First-principles data

cubic magnesium oxide (space group Fm-3m), B at the Mg position next to Na at the Mg position / HSE06 / transition level above valence band (+1/0): 0.33 eV / transition level below conduction band (+1/0): 6.21 eV / transition level above valence band (0/-1): 6.35 eV / transition level below conduction band (0/-1): 0.20 eV / transition level above valence band (-1/-2): 6.43 eV / transition level below conduction band (-1/-2): 0.12 eV
Pd2Au2Cu (space group C2/m), (110) surface, 7.1 Å film / r2SCAN / surface energy: 1.53 J/m²
rhombohedral Ta3C (space group R-3m), dilute limit of N doping / PBEsol / heat of solution of N on C's site: -3.16 eV / heat of solution of N on C's site at saturation: 0.02 eV / change of volume by one atom of N on C's site: -1.4 Å³
Na2O2·8H2O (space group C2/c) / r2SCAN+rVV10 / mean Bader basin volume (Na): 8.3 Å³ / mean Bader basin volume (O): 17.4 Å³ / mean Bader basin volume (H): 1.8 Å³
BaSrAg2Te2F2 (space group P4mm), O on F's site / r2SCAN with HSE06 band edges / transition level above valence band (0/-1): 0.07 eV / transition level below conduction band (0/-1): 2.22 eV
cubic LaIn2 (space group Fd-3m) / r2SCAN / energy of formation: -0.63 eV per atom
P21/m HfS3(001) on Fd-3m Si(100) / r2SCAN+rVV10 / shortest distance across: 2.14 Å
monoclinic WMnP (space group P2_1/m) / r2SCAN / sizes of spin moments (with spin-orbit coupling, W): 0.20 μB
orthorhombic FeNbTe5 (space group Cmcm) / r2SCAN+rVV10 / states at Fermi level with spin-orbit coupling: 0.31 per eV per atom
CdMoTeO6 (space group P-421m) / r2SCAN+rVV10 / electrons per atom (filled shells, Cd 4d): 9.9 / band centre from the valence band top (filled shells, Cd 4d): -5.90 eV / electrons per atom (filled shells, Mo 4d): 3.4 / band centre from the valence band top (filled shells, Mo 4d): -3.83 eV / electrons per atom (filled shells, Te 5s): 1.4 / band centre from the valence band top (filled shells, Te 5s): -7.58 eV
trigonal SrYAu2Ga2 (space group P-3m1) / r2SCAN / mean Bader charge (Sr): 1.44 e / mean Bader charge (Y): 1.74 e / mean Bader charge (Au): -1.46 e / mean Bader charge (Ga): -0.14 e
rhombohedral CaBi2ZrO6 (space group R3), positive charge carriers (holes) / r2SCAN + spin-orbit coupling (remark: The holes are so heavy that they may hop rather than move in bands, which the calculation assumes) / Seebeck coefficient at 300 K (doping 1e+18 per cm³): 780 μV/K / Seebeck coefficient at 300 K (doping 1e+19 per cm³): 581 μV/K / Seebeck coefficient at 300 K (doping 1e+20 per cm³): 384 μV/K / Seebeck coefficient at 300 K (doping 1e+21 per cm³): 188 μV/K
Sr3Y4S8 (space group C2/m) / r2SCAN+rVV10 / colour CIELAB (L*): 33 / colour CIELAB (a*): -2 / colour CIELAB (b*): -15 / colour CIELAB (C*): 15
orthorhombic AcI2Br (space group Cmcm) / r2SCAN+rVV10 / field gradient Vzz (Br): -11.7 ×10²¹ V/m² / field gradient's asymmetry (Br): 0.07 / quadrupole coupling size (Br): 87.3 MHz / highest NQR line (Br): 43.7 MHz
orthorhombic La3SbTe2 (space group Immm) / r2SCAN+rVV10 / shear modulus: 30.4 GPa / Young's modulus: 77.9 GPa / Poisson ratio: 0.28 / density: 6.44 g/cm³ / hydrostatic bulk modulus: 59.2 GPa / universal anisotropy index: 2.8
orthorhombic scandium molybdate / an independent-particle absorption spectrum (r2SCAN, shifted to HSE06's gap) / computed height of the onset of absorption above the band gap: 0.12 eV / birefringence at 589 nm: 0.011 / refractive index at 589 nm: 1.90
TiSiO4 (space group Cmmm), at 15 GPa / r2SCAN / lowest optical phonon at the zone centre (negative if imaginary): 134.9 cm⁻¹ / mean lattice thermal conductivity at 300 K: 42.01 W/(m K) / mean lattice thermal conductivity at 300 K with a single isotope of each element: 42.56 W/(m K)
monoclinic SrAg2SnSe2S2 (space group C2), positive charge carriers (holes) / r2SCAN + spin-orbit coupling (remark: The undoped crystal's own electrons and holes change the coefficient by 10 μV/K or more up to 10¹⁸ per cm³ at 600 K and up to 10¹⁹ at 900 K, and the second set's often at heavier doping and lower temperature too. Those values hang on the gap, and on giving electrons and holes the same relaxation time. r2SCAN usually makes a gap too narrow. HSE06 gives these bands a gap of 0.83 eV) / highest power factor over relaxation time (300 K): 3.0 ×10¹⁰ W/(m K² s) / highest power factor over relaxation time (600 K): 8.3 ×10¹⁰ W/(m K² s) / highest power factor over relaxation time (900 K): 15 ×10¹⁰ W/(m K² s)
GaPO3S (space group P1), at 600 K / r2SCAN / frequency below which heat is carried (50%): 50 cm-1
tetragonal CuInGeSe4 (space group I-4), Sn at the In position, in the growth that favours it most / r2SCAN+rVV10 with HSE06 band edges / formation energy with Fermi level in mid gap: 0.61 eV
Li2Ca2IF5 (space group P4/nmm) / r2SCAN / density: 3.54 g/cm³ / energy above competing phases: 37 meV/atom / cohesive energy: 4.72 eV/atom
tetragonal potassium tetrafluoroaurate (space group I4/mcm), positive charge carriers (holes) / HSE06 + spin-orbit coupling (remark: The holes are so heavy that they may hop rather than move in bands, which the calculation assumes) / Seebeck coefficient at 600 K (doping 1e+18 per cm³): 849 μV/K / Seebeck coefficient at 600 K (doping 1e+19 per cm³): 650 μV/K / Seebeck coefficient at 600 K (doping 1e+20 per cm³): 452 μV/K / Seebeck coefficient at 600 K (doping 1e+21 per cm³): 251 μV/K
ScInMn2O6 (space group R3) / GAM / computed widest gap near the Fermi level: 0.583 eV / computed gap between filled and empty levels: 0.254 eV
marcasite-type ruthenium diphosphide (space group Pnnm), positive charge carriers (holes) / r2SCAN + spin-orbit coupling (remark: The undoped crystal's own electrons and holes change the coefficient by 10 μV/K or more up to 10¹⁸ per cm³ at 600 K and up to 10¹⁹ at 900 K, and the second set's often at heavier doping and lower temperature too. Those values hang on the gap, and on giving electrons and holes the same relaxation time. r2SCAN usually makes a gap too narrow. HSE06 gives these bands a gap of 1.05 eV) / highest power factor over relaxation time (300 K): 22 ×10¹⁰ W/(m K² s) / highest power factor over relaxation time (600 K): 68 ×10¹⁰ W/(m K² s) / highest power factor over relaxation time (900 K): 110 ×10¹⁰ W/(m K² s)
orthorhombic VCr3(001) (space group Cmcm), 8.1 Å film / LDA / work function: 4.79 eV
monoclinic AgMnInTe3 (space group Cm), spins 120° spiral / HSE06 / computed band gap: 1.42 eV
orthorhombic Li4OBr2 (space group Fmmm) / MACE-MPA-0 (machine-learned potential) / volume: 15.6 Å³ per atom
tetragonal BaAuGa2Ge (space group P4mm) / r2SCAN / reflectance (450 nm): 50 % / reflectance (550 nm): 53 % / reflectance (633 nm): 59 % / reflectance (650 nm): 60 %
monoclinic RbSeO2F (space group P2_1/m) / r2SCAN / electron mass (along a): 0.46 m_e / electron mass (along b): 5.9 m_e
orthorhombic Sr3Pd2Au2Si4 (space group Immm) / r2SCAN / nearest neighbours (Si–Si): 2.36 Å / nearest neighbours (Pd–Si): 2.47 Å / nearest neighbours (Au–Si): 2.52 Å / nearest neighbours (Sr–Pd): 3.28 Å / nearest neighbours (Sr–Au): 3.30 Å
C18H11IN2O (space group P-1) / r2SCAN+rVV10 / electron mass (at 11° from a): 5.6 m_e / electron mass (at 15° from the normal to the ac plane): 14 m_e / electron mass (at 20° from c): 32 m_e
orthorhombic Fe14CoSi(111) (space group Cmmm) / r2SCAN / surface energy: 2.47 J/m²